DFT-r2SCAN predicts that Pd8Al2Sn (Immm) has an E above hull of 45 meV/atom, a cohesion energy of 4.53 eV/atom, a density of states at the Fermi level of 0.31 per eV per atom, a Sommerfeld parameter γ from the bare DOS at E_F of 8.0 mJ/(mol K²), a theoretical density of 10.02 g/cc and a ΔH_f (incl. SOC) of -0.597 eV/atom. DFT-r2SCAN predicts that CeTcIrSi2 (I-4m2) has an E above hull of 0.0 meV/atom, a cohesion energy of 6.29 eV/atom, a density of states at the Fermi level of 0.74 per eV per atom, a Sommerfeld parameter γ from the bare DOS at E_F of 8.70 mJ/(mol K²), a theoretical density of 9.29 g/cc and a ΔH_f (incl. SOC) of -0.949 eV/atom. DFT-r2SCAN gives Mg2PdCuGa4 (Amm2) an E above hull of 0.0 meV/atom, a cohesion energy of 3.18 eV/atom, a density of states at the Fermi level of 0.23 per eV per atom, a Sommerfeld parameter γ from the bare DOS at E_F of 4.40 mJ/(mol K²) and a theoretical density of 6.30 g/cc. DFT-r2SCAN predicts that HfNb4Ir5 (P4/mmm) has an E above hull of 51 meV/atom, a cohesion energy of 7.40 eV/atom, a density of states at the Fermi level of 0.74 per eV per atom, a Sommerfeld parameter γ from the bare DOS at E_F of 17.4 mJ/(mol K²), a theoretical density of 15.58 g/cc and a ΔH_f (incl. SOC) of -0.630 eV/atom.